Simulation summary

According to r2SCAN meta-GGA, LaMgZnNbN₄ (No. 144) has a shear modulus of 57 GPa and a Young's modulus of 141 GPa.
At the r2SCAN meta-GGA level, NiRu₃Ga₄ (No. 47) shows a shear modulus of 100 GPa, a Young's modulus of 260 GPa, a Poisson ratio of 0.29, a density of 10.1 g/cm³, a hydrostatic bulk modulus of 211 GPa and a universal anisotropy index of 0.07.
According to r2SCAN meta-GGA, V₂Pd (No. 129) has a shear modulus of 54.1 GPa, a Young's modulus of 146 GPa, a Poisson ratio of 0.35, a density of 8.29 g/cm³, a hydrostatic bulk modulus of 167 GPa and a universal anisotropy index of 0.18.
At the r2SCAN meta-GGA level, NaTl₃Lu₂Mn₂Sc₂S₁₀ (No. 156) shows a shear modulus of 29 GPa and a Young's modulus of 74 GPa.
At the r2SCAN+rVV10 level, C₁₃H₂₁NO₂ (No. 2) shows a shear modulus of 5.9 GPa, a Young's modulus of 15.3 GPa, a Poisson ratio of 0.29, a density of 1.24 g/cm³, a hydrostatic bulk modulus of 11.0 GPa and a universal anisotropy index of 2.8.
At the r2SCAN+rVV10 level, Pb3SnTe4 (P4/mmm) shows a shear modulus of 28 GPa and a Young's modulus of 70 GPa.
At the r2SCAN+rVV10 level, PtV₂S₆ (No. 12) shows a shear modulus of 28.3 GPa, a Young's modulus of 71.5 GPa, a Poisson ratio of 0.26, a density of 5.14 g/cm³, a hydrostatic bulk modulus of 38.8 GPa and a universal anisotropy index of 3.2.
According to r2SCAN meta-GGA, Ti2MoZn (Fm-3m) has a shear modulus of 49.5 GPa, a Young's modulus of 134 GPa, a Poisson ratio of 0.36, a density of 6.89 g/cm³, a hydrostatic bulk modulus of 155 GPa and a universal anisotropy index of 0.18.
According to r2SCAN meta-GGA, CaMg₄Ag₂ (No. 136) has a shear modulus of 20.4 GPa, a Young's modulus of 53.3 GPa, a Poisson ratio of 0.31, a density of 3.69 g/cm³, a hydrostatic bulk modulus of 45.9 GPa and a universal anisotropy index of 1.3.
At the r2SCAN meta-GGA level, Gd₂Cu₂Sn (No. 127) shows a shear modulus of 38 GPa and a Young's modulus of 99 GPa.
According to r2SCAN meta-GGA, antiperovskite Fe₃SnC (No. 221) has a shear modulus of 79.8 GPa, a Young's modulus of 203 GPa, a Poisson ratio of 0.27, a density of 8.17 g/cm³, a hydrostatic bulk modulus of 147 GPa and a universal anisotropy index of 0.15.
According to r2SCAN meta-GGA, Fe13Ga3 (Amm2) has a shear modulus of 63 GPa and a Young's modulus of 166 GPa.
At the r2SCAN meta-GGA level, Pt₃Al (No. 221) shows a shear modulus of 101 GPa, a Young's modulus of 266 GPa, a Poisson ratio of 0.32, a density of 17.3 g/cm³, a hydrostatic bulk modulus of 248 GPa and a universal anisotropy index of 0.26. In experiments on Pt3Al (phase not stated), the density is 17.453 g/cm³ (X-ray).
According to r2SCAN+rVV10, GaSnSb (No. 164) has a shear modulus of 28 GPa and a Young's modulus of 71 GPa.
At the r2SCAN meta-GGA level, HfPTe (No. 71) shows a shear modulus of 52.2 GPa, a Young's modulus of 128 GPa, a Poisson ratio of 0.23, a density of 8.23 g/cm³, a hydrostatic bulk modulus of 77.2 GPa and a universal anisotropy index of 0.71.
At the r2SCAN+rVV10 level, La3AsN (C2/m) shows a shear modulus of 25.7 GPa, a Young's modulus of 66.3 GPa, a Poisson ratio of 0.29, a density of 6.04 g/cm³, a hydrostatic bulk modulus of 51.5 GPa and a universal anisotropy index of 0.44.
At the r2SCAN+rVV10 level, KUTaS₆ (No. 149) shows a shear modulus of 10.1 GPa, a Young's modulus of 26.7 GPa, a Poisson ratio of 0.32, a density of 4.40 g/cm³, a hydrostatic bulk modulus of 15.1 GPa and a universal anisotropy index of 5.1.
At the r2SCAN meta-GGA level, Co₃Cu (No. 166) shows a shear modulus of 89.9 GPa, a Young's modulus of 235 GPa, a Poisson ratio of 0.30, a density of 9.11 g/cm³, a hydrostatic bulk modulus of 200 GPa and a universal anisotropy index of 1.6.
According to r2SCAN meta-GGA, LiSm₂IrO₆ (No. 14) has a shear modulus of 60 GPa and a Young's modulus of 157 GPa.
According to r2SCAN meta-GGA, alpha-lithium boron nitride has a shear modulus of 51.7 GPa, a Young's modulus of 126 GPa, a Poisson ratio of 0.22, a density of 1.78 g/cm³, a hydrostatic bulk modulus of 69.9 GPa and a universal anisotropy index of 0.72. When Li3BN2 (α, tetragonal, P42212) is measured, the density is 1.747 g/cm³ (calculated from X-ray cell).
At the r2SCAN meta-GGA level, BiCu3S4 (Pmn21) shows a shear modulus of 16.3 GPa, a Young's modulus of 45.7 GPa, a Poisson ratio of 0.40, a density of 5.44 g/cm³, a hydrostatic bulk modulus of 74.2 GPa and a universal anisotropy index of 0.36.
According to r2SCAN+rVV10, SrGeSe2 (Pmc21) has a shear modulus of 27 GPa and a Young's modulus of 68 GPa.
At the r2SCAN+U level, KNaMnO2 (Cccm) shows a shear modulus of 28.6 GPa, a Young's modulus of 73.7 GPa, a Poisson ratio of 0.29, a density of 3.20 g/cm³, a hydrostatic bulk modulus of 54.7 GPa and a universal anisotropy index of 0.42.
At the r2SCAN meta-GGA level, Ba₃Ca₂Ge₃ (No. 63) shows a shear modulus of 19 GPa and a Young's modulus of 47 GPa.
According to r2SCAN+rVV10, RbGdS2 (R-3m) has a shear modulus of 29.1 GPa, a Young's modulus of 72.3 GPa, a Poisson ratio of 0.24, a density of 4.62 g/cm³, a hydrostatic bulk modulus of 47.2 GPa and a universal anisotropy index of 0.59.
At the r2SCAN meta-GGA level, Cs₂LiScCl₆ (No. 166) shows a shear modulus of 12 GPa and a Young's modulus of 31 GPa.
According to r2SCAN meta-GGA, MnCd₂In₄Pb₂ (No. 12) has a shear modulus of 10 GPa and a Young's modulus of 28 GPa.
According to r2SCAN+rVV10, MgGaTe₃ (No. 11) has a shear modulus of 13.4 GPa, a Young's modulus of 34.9 GPa, a Poisson ratio of 0.30, a density of 5.01 g/cm³, a hydrostatic bulk modulus of 27.8 GPa and a universal anisotropy index of 0.78.
According to r2SCAN meta-GGA, Zn2(TeO3)F2 (Pnma) has a shear modulus of 41.2 GPa, a Young's modulus of 106 GPa, a Poisson ratio of 0.29, a density of 5.76 g/cm³, a hydrostatic bulk modulus of 81.2 GPa and a universal anisotropy index of 0.14.
At the r2SCAN meta-GGA level, Ruddlesden–Popper Sr₄Ru₃O₁₀ (No. 64) shows a shear modulus of 67 GPa.
According to DFT (PBEsol), Ge₃Se₅ (No. 164) has a shear modulus of 13 GPa and a Young's modulus of 36 GPa.
According to r2SCAN meta-GGA, SrPtAs2 (Cmcm) has a shear modulus of 33.0 GPa, a Young's modulus of 87.7 GPa, a Poisson ratio of 0.33, a density of 8.13 g/cm³, a hydrostatic bulk modulus of 84.6 GPa and a universal anisotropy index of 0.29.